Formula; Space group; System; Functional; Result
MnAl7Nb8O31F; Pm; -; r2SCAN meta-GGA; "modulus of rigidity (G) 72 GPa; elastic modulus 191 GPa"
Cs2SnBr5F; I4mm; -; r2SCAN+rVV10; "electron DOS effective mass 0.43 m₀; conduction band effective density of states N_c at 300 K 7.1e+18 per cm³; energy distance from the lowest conduction band to the next 3.32 eV; valence-band hole effective mass 1.4 m₀; density-of-states mass m_d* for holes 2.8 m₀; effective density of states in the valence band at 300 K 1.2e+20 per cm³"
Sc6RuIn3; P21/m; Mössbauer signal from 99Ru nuclei; r2SCAN meta-GGA; "isomer shift at Ru nuclei with respect to a metallic Ru absorber 0.01 mm/s; quadrupole coupling eQV_zz at the Ru site -0.60 mm/s; principal EFG component V_zz at the Ru site -7.78 ×10²¹ V/m²; asymmetry parameter η of the Ru EFG tensor 0.60"
nickel; -; -; PBEsol+DMFT; "largest persistent d-electron local moment in the paramagnet 0.317 μ_B; maximum equal-time d-shell moment 1.039 μ_B"
Ag2MnGeS4; Pna21; -; r2SCAN meta-GGA; "E_above_hull 0.0 meV per atom; cohesive energy 3.60 eV atom⁻¹; mass density 4.42 g/cm3"
Zr2Pt4AlSi3; P-4m2; -; r2SCAN meta-GGA; "magnitude of the Al quadrupole coupling constant 3.43 MHz; Al NQR frequency ν_NQR (highest line) 1.03 MHz"
gallium monoxide; P41212; -; r2SCAN meta-GGA; "m_e* (∥ ab) 0.80 m₀; effective mass of electrons along the crystallographic c axis 1.1 m₀"
BaAg2Al; P63/mmc; -; r2SCAN meta-GGA; "T_vis of a 10 nm film 52 %; hyperbolic bandwidth 0.00 eV; average interband contribution to Im(ε) in the 800–2500 nm range 20"
SrCuYS3; Cmcm; -; MACE-MPA-0 (machine-learned potential); lowest optical phonon frequency at Γ (imaginary shown as negative) 56.22 cm^-1
RbKHg2Br6; R3; -; r2SCAN + spin-orbit coupling; r2SCAN gap with SOC 0.33 eV
RbAlTe2; I4/mcm; -; r2SCAN+rVV10; "principal EFG component V_zz at the Rb site 5.66 ×10²¹ V/m²; asymmetry parameter η of the Rb EFG tensor 0.00; magnitude of the Rb quadrupole coupling constant 18.3 MHz; Rb NQR frequency ν_NQR (highest line) 9.14 MHz; principal EFG component V_zz at the Al site -0.56 ×10²¹ V/m²; asymmetry parameter η of the Al EFG tensor 0.00"
Mo4O11; Cc; -; r2SCAN+U; "E_above_hull 4 meV per atom; mass density 4.03 g/cm3"